| Formula | Space group | Case | Theory | Remark | Result |
|---|---|---|---|---|---|
| BaCa2PdO5 | Immm | holes | r2SCAN+SOC | The undoped crystal's own electrons and holes change the coefficient by 10 μV/K or more up to 10²⁰ per cm³ at 300 K, up to 10²¹ at 600 K and up to 10²¹ at 900 K, and the second set's often at heavier doping and lower temperature too. Those values, of which some even have their sign reversed, hang on the overlap, and on giving electrons and holes the same relaxation time. r2SCAN can close a real gap. HSE06 gives these bands a gap of 1.29 eV | absolute Seebeck coefficient S(T = 600 K) at doping level N = 1e+18 cm⁻³ -136 μV/K; absolute Seebeck coefficient S(T = 600 K) at doping level N = 1e+19 cm⁻³ -134 μV/K; absolute Seebeck coefficient S(T = 600 K) at doping level N = 1e+20 cm⁻³ -112 μV/K; absolute Seebeck coefficient S(T = 600 K) at doping level N = 1e+21 cm⁻³ 72 μV/K |
| BiMg3 | Pm-3m, no. 221 | - | DFT-r2SCAN | - | interband imaginary permittivity ε″ at 0.5 eV 42; interband imaginary permittivity ε″ at 0.75 eV 65; interband imaginary permittivity ε″ at 1 eV 27; interband imaginary permittivity ε″ at 1.25 eV 23; interband imaginary permittivity ε″ at 1.5 eV 22; interband imaginary permittivity ε″ at 2 eV 21 |
| pyrochlore V2Y2O7 | - | bands: r2scan, kelvin: 600 | r2SCAN+DMFT on the frontier bands at 600 K, paramagnetic | - | PM-phase gap of the frontier-band model within DMFT 2 eV; lasting local magnetic moment from dynamical mean-field theory for the frontier bands 1 μB |
| Cu2Pt2Ti | C2/m, no. 12 | - | DFT-r2SCAN | - | formation energy -0.57 eV per atom |
| Sn2PbGeTe4 | Cm, no. 8 | - | r2SCAN's bands fitted to HSE06's (with spin-orbit coupling) | - | E_g of the adopted band structure in HSE06 with spin-orbit interaction 0.27 eV |
| RhTbGe | Pnma, no. 62 | - | DFT-r2SCAN | - | Tb 5d orbital occupancy per atom 2.1; E_F-referenced center of mass of the occupied Tb 5d partial DOS -2.55 eV; Rh 4d orbital occupancy per atom 8.3; E_F-referenced center of mass of the occupied Rh 4d partial DOS -2.70 eV; Ge 4s orbital occupancy per atom 1.3; E_F-referenced center of mass of the occupied Ge 4s partial DOS -9.18 eV |
| Ti4Ge3 | I-43d | (321) surface | DFT-PBEsol | - | γ_surf 2.10 J/m² |
| AgK2As | Cmcm, no. 63 | - | r2SCAN+rVV10 shifted to the HSE06 gap | - | refractive index in the long-wavelength limit 2.58; high-frequency dielectric constant 6.68; refractive index n (λ = 589 nm) 3.23; Δn(λ → ∞) 0.434; optical anisotropy Δn (589 nm) 0.926; threshold energy for direct absorption of 1 per micrometer 2.22 eV |